Computed values

[phonons alone in PBEsol, at 300 K] TaMoN [P4/nmm]: mean free path of electrons at 300 K = 16.2 nm